When Pb substituting for Ge (next to 2 Ge, 4 Hf and 3 Zr) in HfZrGe2 in Pmc21 (1 in 16) is calculated with PBEsol, the substitution energy E_sub is 2.17 eV. When Na substituting for Ti in D019 Ti3In in P63/mmc (1 in 18) is calculated with r2SCAN, the substitution energy E_sub is 1.95 eV. We ran TM on substitutional In on the Nb site (In_{Nb}) in rock-salt niobium monocarbide in Fm-3m, cubic (1 in 16) (remark: doubtful: it includes the strain energy of another functional's geometry) and found that its substitution energy E_sub is 5.18 eV. When substitutional Se on the P site (Se_{P}) in Al3Ga3N4P2 in P-4m2, tetragonal (1 in 8) is calculated with MACE-MPA-0 (machine-learned potential), the substitution energy E_sub is -0.16 eV. We ran MACE-MPA-0 (machine-learned potential) on V substituting for Mn in Mn3Al9Si in P63/mmc (1 in 6) and found that its substitution energy E_sub is 0.47 eV. When Pb substituting for Si in V3Mn4Si in R-3m (1 in 4) is calculated with r2SCAN (remark: doubtful), the substitution energy E_sub is 3.75 eV. When substitutional Al (Al_{Nb}) in body-centered cubic niobium metal (1 in 32) is calculated with vdW-DF3-opt1, the substitution energy E_sub is -0.77 eV. We ran PBEsol on substitutional Sn on the Ti site (Sn_{Ti}) in geikielite (magnesium metatitanate) in R-3, rhombohedral (1 in 8) and found that its substitution energy E_sub is 4.72 eV. We ran vdW-DF3-opt2 on substitutional P on the Cu site (P_{Cu}) (site 2 of 2) in famatinite-type Cu3AsSe4 (1 in 12) and found that its substitution energy E_sub is 1.61 eV. We ran MACE-MPA-0 (machine-learned potential) on Sn substituting for Si in ZnSiO3 in Ibam (1 in 12) and found that its substitution energy E_sub is 4.71 eV. When P substituting for S (next to 1 Ag, 1 Ga and 2 Zn) in AgZnGaS3 in Cm (1 in 18) is calculated with BEEF-vdW (remark: doubtful: it includes the strain energy of another functional's geometry), the substitution energy E_sub is 1.88 eV. When substitutional Pt on the Ir site (Pt_{Ir}) in NiIrScMg in F-43m, cubic (1 in 8) is calculated with N12 (remark: doubtful: it includes the strain energy of another functional's geometry), the substitution energy E_sub is -0.64 eV.